| compound | space group | functional | spin contribution to the total magnetic moment with SOC [μB per formula unit] |
|---|---|---|---|
| Sr2IrAl2 | R-3m | r2SCAN | 0.37 |
| La2AuGe | P21/m | r2SCAN | 0.54 |
| Pd14AuGe | Amm2 | r2SCAN | 2.68 |
| Hf3Mn8Al | Cm | r2SCAN | 0.14 |
| Sr5AuP | P21/m | r2SCAN | 0.36 |
| Pu3Ir4P4 | Immm | r2SCAN | 5.03 |
| Sc4GaSbO | Cmcm | r2SCAN | 1.53 |
| ScHf2Al2 | P4/mbm | r2SCAN | 0.36 |